With r²SCAN+U, we obtain for MgFeSnO4 (Imma) an E_above_hull of 20 meV atom⁻¹, a calculated density of 5.26 g/cc and a formation energy per atom including spin-orbit coupling of -2.108 eV atom⁻¹.
With r²SCAN+rVV10, we obtain for KBiHg2Br8 (P-1) an E_above_hull of 49 meV atom⁻¹, a cohesive energy of 2.24 eV atom⁻¹, a calculated density of 5.27 g/cc and a formation energy per atom including spin-orbit coupling of -0.806 eV atom⁻¹.
Calculations on Ge3TeSe2 (Cmc21) with r²SCAN+rVV10 yield an E_above_hull of 149 meV atom⁻¹, a cohesive energy of 3.38 eV atom⁻¹, a calculated density of 4.54 g/cc and a formation energy per atom including spin-orbit coupling of -0.031 eV atom⁻¹.
With r²SCAN, we obtain for Eu2InNbO6 (P21/c) an E_above_hull of 9 meV atom⁻¹, a cohesive energy of 5.90 eV atom⁻¹ and a calculated density of 7.60 g/cc.
Calculations on AgTeO3 (P21/m) with r²SCAN yield an E_above_hull of 0.0 meV atom⁻¹, a cohesive energy of 3.53 eV atom⁻¹, a calculated density of 6.81 g/cc and a formation energy per atom including spin-orbit coupling of -0.785 eV atom⁻¹.
Calculations on C19H19FeN (P21) with r²SCAN+rVV10 yield an E_above_hull of 175 meV atom⁻¹, a cohesive energy of 5.01 eV atom⁻¹ and a calculated density of 1.47 g/cc.
Calculations on RbIn(SeO4)2 (R-3) with r²SCAN yield an E_above_hull of 0.0 meV atom⁻¹, a cohesive energy of 3.79 eV atom⁻¹ and a calculated density of 4.20 g/cc.
Calculations on La2CoPtO6 (R-3) with r²SCAN+U yield an E_above_hull of 11 meV atom⁻¹, a calculated density of 8.32 g/cc and a formation energy per atom including spin-orbit coupling of -2.472 eV atom⁻¹.
Calculations on Ba2Sr2Sb2S (I4/mmm) with r²SCAN+rVV10 yield an E_above_hull of 45 meV atom⁻¹, a cohesive energy of 4.01 eV atom⁻¹, a calculated density of 4.45 g/cc and a formation energy per atom including spin-orbit coupling of -1.586 eV atom⁻¹.
With r²SCAN, we obtain for Li4Ba3As4 (Immm) an E_above_hull of 0.0 meV atom⁻¹, a cohesive energy of 3.29 eV atom⁻¹ and a calculated density of 4.58 g/cc.
Calculations on BaNbO2(AsO4) (P21/c) with r²SCAN yield an E_above_hull of 0.0 meV atom⁻¹, a cohesive energy of 5.68 eV atom⁻¹ and a calculated density of 4.74 g/cc.
With r²SCAN+U, we obtain for RbCrMo2O8 (P-3) an E_above_hull of 0.0 meV atom⁻¹ and a calculated density of 3.76 g/cc.
Calculations on Ba2CrF6 (P21/c) with r²SCAN+U yield an E_above_hull of 83 meV atom⁻¹ and a calculated density of 4.65 g/cc.
Calculations on RaLa2Br8 (C2/m) with r²SCAN+rVV10 yield an E_above_hull of 28 meV atom⁻¹, a cohesive energy of 4.33 eV atom⁻¹, a calculated density of 5.42 g/cc and a formation energy per atom including spin-orbit coupling of -2.326 eV atom⁻¹.
Calculations on Y7O6F9 (C2) with r²SCAN yield an E_above_hull of 13 meV atom⁻¹, a cohesive energy of 6.70 eV atom⁻¹ and a calculated density of 5.10 g/cc.
Calculations on Sr2CdIrO6 (C2/m) with r²SCAN yield an E_above_hull of 10 meV atom⁻¹, a cohesive energy of 4.81 eV atom⁻¹, a calculated density of 7.05 g/cc and a formation energy per atom including spin-orbit coupling of -1.931 eV atom⁻¹.
In the lab, GdAlO3 (perovskite, Pnma) shows a density of 7.44 g/cm³ (from unit-cell volume). Calculations on GdAlO3 (R-3c) with r²SCAN yield an E_above_hull of 10 meV atom⁻¹, a cohesive energy of 6.80 eV atom⁻¹ and a calculated density of 7.49 g/cc.
Calculations on Ba2AlSbTe5 (Pnma) with r²SCAN+rVV10 yield an E_above_hull of 0.0 meV atom⁻¹, a cohesive energy of 3.79 eV atom⁻¹, a calculated density of 5.41 g/cc and a formation energy per atom including spin-orbit coupling of -1.164 eV atom⁻¹.
Calculations on LaBiO2Se (P21/m) with r²SCAN yield an E_above_hull of 48 meV atom⁻¹, a cohesive energy of 5.08 eV atom⁻¹, a calculated density of 7.18 g/cc and a formation energy per atom including spin-orbit coupling of -2.105 eV atom⁻¹.
With r²SCAN, we obtain for CaAg2O4 (Pbcm) an E_above_hull of 44 meV atom⁻¹, a cohesive energy of 3.81 eV atom⁻¹ and a calculated density of 5.83 g/cc.
In the lab, Y2SiO5 (C2/c) shows a density of 4.44 g/cm³ (single crystal, X-ray density, X-ray diffraction). Calculations on Y2SiO5 (Pnma) with r²SCAN yield an E_above_hull of 80 meV atom⁻¹, a cohesive energy of 6.96 eV atom⁻¹ and a calculated density of 4.80 g/cc.
Calculations on BaPt4Sb6 (C2/c) with r²SCAN+rVV10 yield an E_above_hull of 0.0 meV atom⁻¹, a cohesive energy of 4.66 eV atom⁻¹, a calculated density of 10.14 g/cc and a formation energy per atom including spin-orbit coupling of -0.684 eV atom⁻¹.
With r²SCAN+U, we obtain for CsRb2CrO4 (I-42m) an E_above_hull of 46 meV atom⁻¹ and a calculated density of 4.06 g/cc.
With r²SCAN, we obtain for Ba2Sr5Ca5 (C2/m) an E_above_hull of 42 meV atom⁻¹, a cohesive energy of 1.92 eV atom⁻¹ and a calculated density of 2.42 g/cc.